Crystal & Symmetry & Method & Remark & Result \\
\hline
Sr2TiPtO6 & Fm-3m & GGA-PBEsol & - & unit-cell volume (40 atoms) 479.7 Å³ \\
Al1 In1 Ti2 & P4/mmm & PET-OMAD-S (machine-learned potential) & - & volume of the unit cell 68.45 Å³; number of formula units Z 1 \\
W1 Zr3 & Pm-3n & BLYP & - & cell volume (Z = 2) 172.2 Å³ \\
rock-salt CaTe & Fm-3m & revTPSS & - & unit-cell volume (8 atoms) 259.3 Å³ \\
SrO (strontium monoxide) & P63/mmc & optB88-vdW & - & unit cell volume (4 atoms) 82.02 Å³ \\
Fe1 Ni1 & C2/m & GGA-PBE & - & cell volume V 90.84 Å³; number of formula units Z 4 \\
Ru (elemental ruthenium) & Cmcm & GGA-PBE & - & unit cell volume 55.02 Å³; number of atoms in the cell 4 \\
Ca2 F12 Li2 Nd1 Y1 & P3 & r²SCAN0 & - & volume of the conventional unit cell 207.7 Å³; number of atoms in the cell 18 \\
ordered Ga0.2Al0.8P0.4As0.6 & I-4m2 & PET-MAD-S 1.6 (machine-learned potential) & - & conventional cell volume 437.6 Å³; number of atoms in the cell 20; volume per atom 21.88 Å³ \\
Ge2 Pd1 Y3 & Pnma & r²SCAN & - & unit cell volume 561.1 Å³; number of formula units Z 4 \\
ordered Cs0.5Li0.5AlTeSe & C2/m & r²SCAN+rVV10 & - & unit cell volume 998.7 Å³; number of atoms in the cell 32; volume per atom 31.21 Å³ \\
In2 N3 Sc1 & Cmc21 & PET-OMAD-S+D3(BJ) (machine-learned potential) & - & volume of the conventional unit cell (Z = 4) 353.2 Å³ \\
β-indium(II) selenide & - & PET-OMAD-S+D3(BJ) (machine-learned potential) & - & cell volume V 220.0 Å³; number of formula units Z 4 \\
CdCl2 (cadmium dichloride) & Pnnm & r²SCAN+rVV10 & - & unit cell volume 146.0 Å³; number of formula units Z 2 \\
Ge1 Zr2 & I4/mcm & TM & - & unit cell volume (Z = 4) 236.4 Å³ \\
Mg3RuPd2Ge3 & P-62m & r²SCAN & - & volume of the unit cell 144.5 Å³; number of atoms in the cell 9 \\
ordered Ga0.25Al0.75Sb0.5As0.5 & Amm2 & r²SCAN & - & cell volume (16 atoms) 415.6 Å³ \\
Fe4 Ni1 Pt3 & P4/mmm & EAM (force field) & - & volume of the unit cell (Z = 1) 98.87 Å³; volume per atom 12.36 Å³ \\
Al2 Cu1 Ti3 & P2/m & PET-OMat-S (machine-learned potential) & - & volume of the conventional unit cell (12 atoms) 186.3 Å³ \\
Fe (elemental iron) & Fm-3m & GGA-PBEsol & doubtful & conventional cell volume (4 atoms) 39.38 Å³; volume per atom 9.846 Å³ \\
Cs3 Mo1 Nb3 Te8 & P63/mmc & r²SCAN+rVV10 & - & unit cell volume 937.5 Å³; number of atoms in the cell 30 \\
Bi1 N1 O5 Pb1 & C2221 & HSE & - & unit cell volume (32 atoms) 483.2 Å³ \\
P2Se3 (diphosphorus triselenide) & P-3m1 & LDA & - & unit cell volume (Z = 1) 100.1 Å³ \\
Co1 Cu1 S4 & P21/c & r²SCAN & - & unit-cell volume (12 atoms) 179.8 Å³ \\